Computed values

| Formula | Symmetry | Case | Method | Result |
|---|---|---|---|---|
| Rb3ScNp2O9 | P-3m1 | - | r2SCAN | ΔE$_{hull}$ 43 meV/atom; cohesion energy 5.62 eV atom⁻¹; crystal density 6.80 g/cm^3; DFT+SOC formation energy -2.954 eV atom⁻¹ |
| AlN | Fm-3m | Be on Al's site | r²SCAN, against HSE06's band edges | E$_A$ − E$_V$ 0.30 eV; ionisation energy of the defect's deepest level with respect to the closer band edge 0.30 eV |
| LiSmP$_4$O$_{12}$ | #15 | - | r2SCAN | maximum phonon wavenumber 1343 1/cm; highest LO phonon frequency at Γ 1335 1/cm; average phonon wavenumber 528 1/cm; T$_D$ derived from the average phonon frequency 1014 K; widest gap in the phonon density of states 106 1/cm; ZPE 98.3 meV/atom |
| K$_3$AuSe$_2$ | #167 | p-type conduction | HSE06 + spin-orbit coupling | 900 K Seebeck coefficient when doped to 1e+18 carriers per cubic centimeter 797 μV/K; 900 K Seebeck coefficient when doped to 1e+19 carriers per cubic centimeter 598 μV/K; 900 K Seebeck coefficient when doped to 1e+20 carriers per cubic centimeter 400 μV/K; 900 K Seebeck coefficient when doped to 1e+21 carriers per cubic centimeter 200 μV/K |